Computed values

Mg$_{3}$VO$_{4}$ (P2/c, No. 13) (start: r²SCAN) was studied in G₀W₀@r2SCAN, where its G0W0 quasiparticle band gap (r2SCAN starting point) equals 3.43 eV, its spin-conserving E$_{g}$^dir (G0W0/r²SCAN) equals 3.43 eV, its spin splitting of the conduction band edge (r2SCAN+G0W0) equals 0.00 eV and its spin splitting ΔE$_{VBM}$ (G₀W₀/r²SCAN) equals 0.00 eV. Within G₀W₀@r2SCAN, CuCr$_{4}$VS$_{8}$ (F$\bar{4}$3m, No. 216) (start: r²SCAN) is found to have a G0W0 quasiparticle band gap (r2SCAN starting point) of 0.89 eV, a spin-conserving E$_{g}$^dir (G0W0/r²SCAN) of 1.07 eV, a spin splitting of the conduction band edge (r2SCAN+G0W0) of 0.48 eV and a spin splitting ΔE$_{VBM}$ (G₀W₀/r²SCAN) of 0.44 eV.